Au₃Ag₃In₂ (Pmm2, orthorhombic); PET-MAD-S 1.6 (machine-learned potential); unit cell volume: 151.4 Å³; number of atoms in the cell: 8